Calculated properties

## Ag2In (Pmmn)
MACE-MPA-0 (machine-learned potential) results
unit-cell volume: 118.2 Å³
number of formula units Z: 2

## V<sub>3</sub>Mo<sub>8</sub> (C2/m)
r2SCAN meta-GGA results
cell volume (Z = 2): 328.5 Å³